Calculated properties

Calculations on LiHo$_2$Al in Fm-3m with PET-OMat yield a rise of pressure for each kelvin at fixed volume and 300 K by a learned potential of 1.63 MPa/K.
Calculations on AlRuReO6 in P42nm with PET-OMAD yield a rise of pressure for each kelvin at fixed volume and 300 K by a learned potential of 3.56 MPa/K.
With PET-OMat, we obtain for Ti4CO2N in R-3m a rise of pressure for each kelvin at fixed volume and 300 K by a learned potential of 5.11 MPa/K.
Calculations on Sc2OsAl in Fm-3m with PET-OMAD yield a rise of pressure for each kelvin at fixed volume and 300 K by a learned potential of 3.43 MPa/K.
Calculations on Y2S3 in R-3c with PET-OMAD yield a rise of pressure for each kelvin at fixed volume and 300 K by a learned potential of 2.03 MPa/K.
Calculations on NaHgSb in F-43m with PET-OMAD yield a rise of pressure for each kelvin at fixed volume and 300 K by a learned potential of 2.80 MPa/K.
With PET-OMAD, we obtain for scandium monoarsenide in Fm-3m a rise of pressure for each kelvin at fixed volume and 300 K by a learned potential of 3.08 MPa/K.
With PET-OMAD, we obtain for beta-diboron trioxide a rise of pressure for each kelvin at fixed volume and 300 K by a learned potential of 4.92 MPa/K.
Calculations on ScNbGaC in P6$_3$mc with PET-OMAD yield a rise of pressure for each kelvin at fixed volume and 300 K by a learned potential of 3.11 MPa/K.
Calculations on ScNi$_2$Pb in Fm-3m with PET-OMAD yield a rise of pressure for each kelvin at fixed volume and 300 K by a learned potential of 6.67 MPa/K.
Calculations on CuPt-ordered In$_2$SbAs with PET-OMAD yield a rise of pressure for each kelvin at fixed volume and 300 K by a learned potential of 0.63 MPa/K.
Calculations on W$_2$ReSi$_2$ in P4/mbm with PET-OMat yield a rise of pressure for each kelvin at fixed volume and 300 K by a learned potential of 3.07 MPa/K.
With PET-OMat, we obtain for Yb3Mg in Pm-3m a rise of pressure for each kelvin at fixed volume and 300 K by a learned potential of 1.71 MPa/K.
Calculations on NbPtGe in Pnma with PET-OMAD yield a rise of pressure for each kelvin at fixed volume and 300 K by a learned potential of 6.20 MPa/K.
Calculations on Na2ZnGeSe4 in I-42m with PET-MAD yield a rise of pressure for each kelvin at fixed volume and 300 K by a learned potential of 3.00 MPa/K.
With PET-OMat, we obtain for PrW$_4$C$_4$ in I4/m a rise of pressure for each kelvin at fixed volume and 300 K by a learned potential of 3.35 MPa/K.